Simulation summary

Compound, Space group, Theory, Volume of the conventional unit cell (10 atoms) [Å³]
tetragonal RhPt4Al5, P4/m, PET-MAD-S 1.6 (machine-learned potential), 143.1